DFT results

Eu2SiS4 [P21/m, monoclinic] by r²SCAN → K/μ 2.17, compressional wave velocity 3.73 km/s, v_t 1.99 km/s, average elastic wave velocity v_m 2.22 km/s, Debye temperature T_D 231 K, minimum phonon thermal conductivity 0.52 W/m·K
LaRuZn11 [C2/m] by r²SCAN (remark: metallic, and in good metals electrons carry most of the heat) → K/μ 2.06, compressional wave velocity 4.51 km/s, v_t 2.45 km/s, average elastic wave velocity v_m 2.73 km/s, Debye temperature T_D 324 K, minimum phonon thermal conductivity 0.83 W/m·K
YTa2Fe2 [I4/mmm] by r²SCAN (remark: metallic, and in good metals electrons carry most of the heat) → K/μ 2.31, compressional wave velocity 4.31 km/s, v_t 2.26 km/s, average elastic wave velocity v_m 2.53 km/s, Debye temperature T_D 288 K, minimum phonon thermal conductivity 0.72 W/m·K
Ag3YSe3 [R-3, rhombohedral] by r²SCAN → K/μ 2.08, compressional wave velocity 3.42 km/s, v_t 1.85 km/s, average elastic wave velocity v_m 2.07 km/s, Debye temperature T_D 214 K, minimum phonon thermal conductivity 0.48 W/m·K
GaPtO4 [I41md, tetragonal] by r²SCAN → K/μ 2.55, compressional wave velocity 6.37 km/s, v_t 3.24 km/s, average elastic wave velocity v_m 3.63 km/s, Debye temperature T_D 494 K, minimum phonon thermal conductivity 1.5 W/m·K
Pt2MnMo [P4/mmm, tetragonal] by r²SCAN (remark: metallic, and in good metals electrons carry most of the heat) → K/μ 1.73, compressional wave velocity 5.10 km/s, v_t 2.91 km/s, average elastic wave velocity v_m 3.24 km/s, Debye temperature T_D 391 K, minimum phonon thermal conductivity 1.0 W/m·K
Sc4GeAs3 [Pm-3m, cubic] by r²SCAN (remark: metallic, and in good metals electrons carry most of the heat) → K/μ 1.83, compressional wave velocity 5.66 km/s, v_t 3.18 km/s, average elastic wave velocity v_m 3.54 km/s, Debye temperature T_D 384 K, minimum phonon thermal conductivity 0.89 W/m·K
MnTiVS4 [Cm] by r²SCAN → K/μ 1.64, compressional wave velocity 5.94 km/s, v_t 3.44 km/s, average elastic wave velocity v_m 3.82 km/s, Debye temperature T_D 437 K, minimum phonon thermal conductivity 1.1 W/m·K
CaNi4Si2 [P42/mnm] by r²SCAN (remark: metallic, and in good metals electrons carry most of the heat) → K/μ 2.04, compressional wave velocity 6.50 km/s, v_t 3.54 km/s, average elastic wave velocity v_m 3.95 km/s, Debye temperature T_D 497 K, minimum phonon thermal conductivity 1.4 W/m·K
In8CoTm2 [P4/mmm, tetragonal] by r²SCAN (remark: metallic, and in good metals electrons carry most of the heat) → K/μ 1.94, compressional wave velocity 3.59 km/s, v_t 1.99 km/s, average elastic wave velocity v_m 2.21 km/s, Debye temperature T_D 234 K, minimum phonon thermal conductivity 0.53 W/m·K
PtNaKP2 [Cmcm, orthorhombic] by r²SCAN → K/μ 2.03, compressional wave velocity 3.42 km/s, v_t 1.87 km/s, average elastic wave velocity v_m 2.08 km/s, Debye temperature T_D 218 K, minimum phonon thermal conductivity 0.49 W/m·K
PtNiZr2 [Amm2, orthorhombic] by r²SCAN (remark: metallic, and in good metals electrons carry most of the heat) → K/μ 3.27, compressional wave velocity 4.78 km/s, v_t 2.23 km/s, average elastic wave velocity v_m 2.51 km/s, Debye temperature T_D 285 K, minimum phonon thermal conductivity 0.75 W/m·K